Calculated properties

Crystal, Symmetry, Functional, Volume of the conventional unit cell [Å³], Number of atoms in the cell, Volume per atom [Å³]
TiNbGaAl, #47, optB86b-vdW, 63.90, 4, 15.98